Calculated properties

crystal; symmetry; system; method; result
ScInAlN3; P3m1; -1% biaxial strain in the (0001) plane; PET-OMat-S (machine-learned potential); "elastic strain energy 3.174 meV per atom; ⟨σ_∥⟩ (tension positive) -4.723 GPa"
Mg₂Ge₂As₃P; C2, monoclinic; -; r2SCAN + spin-orbit coupling; r2SCAN+SOC band gap 1.42 eV